Task: estimate the r²SCAN result for NiPt4Au in P4/mmm.
Answer: volume of the conventional unit cell 89.58 Å³, number of formula units Z 1 and volume per atom 14.93 Å³

Task: estimate the GGA-PBE result for HfZr2TiO8 in #21.
Answer: volume of the conventional unit cell 330.6 Å³ and number of formula units Z 2

Q: What does GGA-PBEsol give for TiNbAlC in #164?
A: The volume of the conventional unit cell is 112.6 Å³ and the number of formula units Z is 2.

Q: What does r²SCAN give for PbZr3O7 in P21/m?
A: The volume of the conventional unit cell (Z = 2) is 326.3 Å³.